DFT results

LiTaOsSi (space group F-43m), temperature: 300, mass of: Si, mass: 24.2
functional: Boltzmann equation in r2SCAN, with Si's mass set to 24.2
relative coherence contribution to the lattice thermal conductivity at 300 K (BTE, r2SCAN, one element's mass changed): 0.86 %
r2SCAN BTE 4ph share of heat-carrying phonon scattering at T = 300 K with mass substitution on one element: 3.2 %
κ-weighted median phonon MFP at 300 K with mass substitution on one element (Boltzmann transport, r2SCAN meta-GGA): 88.7 nm
κ$_{L}$ along a at 300 K (BTE, r2SCAN, one element's mass modified): 29.61 W/m-K
r2SCAN lattice thermal conductivity κ$_{lat}$ in the b direction at 300 K from the Boltzmann transport equation with one element's mass altered: 29.61 W/m-K
c-axis lattice thermal conductivity at 300 K from the Boltzmann transport equation in r2SCAN with the atomic mass of one element altered: 29.61 W/m-K